Calculated properties

rhombohedral Y2PtSe (#166) was studied in r2SCAN meta-GGA, where its unit cell volume (hexagonal axes, 12 atoms) equals 294.1 Å³.